Simulation summary

Within DFT (r2SCAN), RhVTi2 [P4/mmm] is found to have a C_abs/V of a small sphere in water (400–700 nm) of 12 μm²/μm³ and a C_abs/V of a small sphere in water (700–1350 nm) of 4.0 μm²/μm³.
Ir4Cu3O12 [Im-3] was studied in r2SCAN+U, where its C_abs/V of a small sphere in water (400–700 nm) equals 12 μm²/μm³ and its C_abs/V of a small sphere in water (700–1350 nm) equals 19 μm²/μm³.
Within DFT (r2SCAN), Ga6In [P4/nbm] is found to have a C_abs/V of a small sphere in water (400–700 nm) of 3.8 μm²/μm³ and a C_abs/V of a small sphere in water (700–1350 nm) of 1.2 μm²/μm³.
Within DFT (r2SCAN), Ga8Zn3Ag2 [Cmmm] is found to have a C_abs/V of a small sphere in water (400–700 nm) of 7.4 μm²/μm³ and a C_abs/V of a small sphere in water (700–1350 nm) of 1.9 μm²/μm³.
Ga2Ni2Sr [Fddd] was studied in DFT (r2SCAN), where its C_abs/V of a small sphere in water (400–700 nm) equals 28 μm²/μm³ and its C_abs/V of a small sphere in water (700–1350 nm) equals 6.2 μm²/μm³.
Zn3PtPd2Mg3 [P-62m] was studied in DFT (r2SCAN), where its C_abs/V of a small sphere in water (400–700 nm) equals 24 μm²/μm³ and its C_abs/V of a small sphere in water (700–1350 nm) equals 4.3 μm²/μm³.
Within DFT (r2SCAN), In3AgSr [Cmcm] is found to have a C_abs/V of a small sphere in water (400–700 nm) of 15 μm²/μm³ and a C_abs/V of a small sphere in water (700–1350 nm) of 6.1 μm²/μm³.
Within DFT (r2SCAN), La3Co2Si2N3 [I4/mmm] is found to have a C_abs/V of a small sphere in water (400–700 nm) of 14 μm²/μm³ and a C_abs/V of a small sphere in water (700–1350 nm) of 7.6 μm²/μm³.
Ga5Pd4Y2 [Fmmm] was studied in DFT (r2SCAN), where its C_abs/V of a small sphere in water (400–700 nm) equals 20 μm²/μm³ and its C_abs/V of a small sphere in water (700–1350 nm) equals 5.1 μm²/μm³.
Within DFT (r2SCAN), Ga5Rh2Sc5 [Immm] is found to have a C_abs/V of a small sphere in water (400–700 nm) of 14 μm²/μm³ and a C_abs/V of a small sphere in water (700–1350 nm) of 5.2 μm²/μm³.
ZnSc6P2 [P-62m] was studied in DFT (r2SCAN), where its C_abs/V of a small sphere in water (400–700 nm) equals 20 μm²/μm³ and its C_abs/V of a small sphere in water (700–1350 nm) equals 5.1 μm²/μm³.
Within DFT (r2SCAN), Zn8Au2Cu3 [Cmmm] is found to have a C_abs/V of a small sphere in water (400–700 nm) of 16 μm²/μm³ and a C_abs/V of a small sphere in water (700–1350 nm) of 1.6 μm²/μm³.
LaPt2SbAs [P4/nmm] was studied in DFT (r2SCAN), where its C_abs/V of a small sphere in water (400–700 nm) equals 16 μm²/μm³ and its C_abs/V of a small sphere in water (700–1350 nm) equals 6.9 μm²/μm³.
Within DFT (r2SCAN), Ga4Nb2Ca [I4/mmm] is found to have a C_abs/V of a small sphere in water (400–700 nm) of 13 μm²/μm³ and a C_abs/V of a small sphere in water (700–1350 nm) of 6.9 μm²/μm³.
Sc3HfNi8 [R3m] was studied in DFT (r2SCAN), where its C_abs/V of a small sphere in water (400–700 nm) equals 16 μm²/μm³ and its C_abs/V of a small sphere in water (700–1350 nm) equals 3.0 μm²/μm³.
Ca6MgZn5 [Cmmm] was studied in DFT (r2SCAN), where its C_abs/V of a small sphere in water (400–700 nm) equals 32 μm²/μm³ and its C_abs/V of a small sphere in water (700–1350 nm) equals 8.8 μm²/μm³.
MoTi2Ge [P4/mmm] was studied in DFT (r2SCAN), where its C_abs/V of a small sphere in water (400–700 nm) equals 9.3 μm²/μm³ and its C_abs/V of a small sphere in water (700–1350 nm) equals 3.9 μm²/μm³.
Within DFT (r2SCAN), Ir2PdHgO6 [Cmmm] is found to have a C_abs/V of a small sphere in water (400–700 nm) of 14 μm²/μm³ and a C_abs/V of a small sphere in water (700–1350 nm) of 9.4 μm²/μm³.
Within DFT (r2SCAN), Ti4ZnGaN2 [P-6m2] is found to have a C_abs/V of a small sphere in water (400–700 nm) of 15 μm²/μm³ and a C_abs/V of a small sphere in water (700–1350 nm) of 5.0 μm²/μm³.
Within DFT (r2SCAN), Ag2CuPd3 [P-3m1] is found to have a C_abs/V of a small sphere in water (400–700 nm) of 20 μm²/μm³ and a C_abs/V of a small sphere in water (700–1350 nm) of 5.3 μm²/μm³.
Within DFT (r2SCAN), AuCa5Si2 [I4/mcm] is found to have a C_abs/V of a small sphere in water (400–700 nm) of 23 μm²/μm³ and a C_abs/V of a small sphere in water (700–1350 nm) of 8.5 μm²/μm³.
Within DFT (r2SCAN), Rh6ScGeP3 [P-6] is found to have a C_abs/V of a small sphere in water (400–700 nm) of 12 μm²/μm³ and a C_abs/V of a small sphere in water (700–1350 nm) of 4.4 μm²/μm³.
Within DFT (r2SCAN), SnIn2CuBa [I4mm] is found to have a C_abs/V of a small sphere in water (400–700 nm) of 13 μm²/μm³ and a C_abs/V of a small sphere in water (700–1350 nm) of 5.6 μm²/μm³.
Within DFT (r2SCAN), Au2CaSb [Pmmm] is found to have a C_abs/V of a small sphere in water (400–700 nm) of 18 μm²/μm³ and a C_abs/V of a small sphere in water (700–1350 nm) of 7.4 μm²/μm³.